With r2SCAN+SOC, we obtain for electrons in Ag2Ga2Te3S (space group C2) a Seebeck coefficient at 300 K (doping 1e+18 per cm³) of -217 μV/K, a Seebeck coefficient at 300 K (doping 1e+19 per cm³) of -75 μV/K and a Seebeck coefficient at 300 K (doping 1e+20 per cm³) of -25 μV/K.

Calculations on La6RuIr2 (space group P21/c) with r2SCAN yield an electrons per atom (filled shells, La 5d) of 2.1, a band centre from the Fermi level (filled shells, La 5d) of -1.92 eV, an electrons per atom (filled shells, La 4f) of 0.2, a band centre from the Fermi level (filled shells, La 4f) of -1.98 eV, an electrons per atom (filled shells, Ru 4d) of 7.4 and a band centre from the Fermi level (filled shells, Ru 4d) of -2.14 eV.